{"formula": "Rb6CdBr8", "sg": "Fm-3m", "xc": "r2SCAN+rVV10", "energy spacing of the two uppermost valence bands [eV]": 0.00}
{"formula": "ordered ZnTe0.8S0.2", "sg": "Imm2", "case": "S vacancy", "xc": "HSE06", "transition level ε(2+/0) measured from the VBM [eV]": 0.69, "transition level ε(2+/0) measured down from the CBM [eV]": 1.28}